Formula, Space group, System, Functional, Mean isomer shift against CaSnO3 or SnO2 [mm/s]
Ca2Au3Sn5, Cmc2_1, tin-119 Mössbauer spectra, r2SCAN, 2.40